Simulation summary

With r²SCAN, we obtain for monoclinic intermetallic Ba$_{3}$Cu$_{4}$Zn$_{2}$ (C2/m, #12) a Drude plasma energy ħΩ_p of 3.02 eV, an rms Fermi velocity ⟨v_F²⟩^(1/2) of 3.90 ×10⁵ m/s, a resistivity–mean free path product (ρλ) of 23.2 ×10⁻¹⁶ Ω m², a minimum unscreened plasma frequency of 2.11 eV, an ω$_{p}$,max of 3.81 eV and a ρλ product along the best axis of 17.0 ×10⁻¹⁶ Ω m². With r²SCAN, we obtain for tetragonal intermetallic La$_{5}$AgGa$_{4}$ (P4/mmm, #123) a Drude plasma energy ħΩ_p of 2.89 eV, an rms Fermi velocity ⟨v_F²⟩^(1/2) of 3.92 ×10⁵ m/s, a resistivity–mean free path product (ρλ) of 26.9 ×10⁻¹⁶ Ω m², a minimum unscreened plasma frequency of 2.01 eV, an ω$_{p}$,max of 3.25 eV and a ρλ product along the best axis of 21.3 ×10⁻¹⁶ Ω m². Calculations on Zr2V12P7 (P-6) with r²SCAN yield a Drude plasma energy ħΩ_p of 1.51 eV, an rms Fermi velocity ⟨v_F²⟩^(1/2) of 1.53 ×10⁵ m/s, a resistivity–mean free path product (ρλ) of 35.9 ×10⁻¹⁶ Ω m², a minimum unscreened plasma frequency of 1.36 eV, an ω$_{p}$,max of 1.76 eV and a ρλ product along the best axis of 26.7 ×10⁻¹⁶ Ω m². With r²SCAN, we obtain for cubic intermetallic NbSn (P2$_{1}$3, #198) a Drude plasma energy ħΩ_p of 3.48 eV, an rms Fermi velocity ⟨v_F²⟩^(1/2) of 4.78 ×10⁵ m/s and a resistivity–mean free path product (ρλ) of 19.9 ×10⁻¹⁶ Ω m². With r²SCAN, we obtain for hexagonal hafnium zirconium copper antimonide (Hf$_{3}$Zr$_{3}$CuSb$_{2}$) (P$\bar{6}$2m, #189) a Drude plasma energy ħΩ_p of 2.86 eV, an rms Fermi velocity ⟨v_F²⟩^(1/2) of 2.81 ×10⁵ m/s, a resistivity–mean free path product (ρλ) of 17.8 ×10⁻¹⁶ Ω m², a minimum unscreened plasma frequency of 1.81 eV, an ω$_{p}$,max of 4.24 eV and a ρλ product along the best axis of 8.28 ×10⁻¹⁶ Ω m². Calculations on tetragonal intermetallic Mg$_{3}$Pd$_{2}$Au (P4/mmm, #123) with r²SCAN yield a Drude plasma energy ħΩ_p of 7.01 eV, an rms Fermi velocity ⟨v_F²⟩^(1/2) of 9.70 ×10⁵ m/s, a resistivity–mean free path product (ρλ) of 10.3 ×10⁻¹⁶ Ω m², a minimum unscreened plasma frequency of 6.57 eV, an ω$_{p}$,max of 7.84 eV and a ρλ product along the best axis of 9.48 ×10⁻¹⁶ Ω m². With r²SCAN, we obtain for cubic intermetallic BaCa$_{2}$ (Fd$\bar{3}$m, #227) a Drude plasma energy ħΩ_p of 1.25 eV, an rms Fermi velocity ⟨v_F²⟩^(1/2) of 1.76 ×10⁵ m/s and a resistivity–mean free path product (ρλ) of 60.8 ×10⁻¹⁶ Ω m². With r²SCAN, we obtain for cubic intermetallic Sc$_{12}$Ni$_{6}$Cu (Im$\bar{3}$, #204) a Drude plasma energy ħΩ_p of 1.40 eV, an rms Fermi velocity ⟨v_F²⟩^(1/2) of 1.20 ×10⁵ m/s, a resistivity–mean free path product (ρλ) of 33.1 ×10⁻¹⁶ Ω m² and a spin polarisation of the current of -34 %.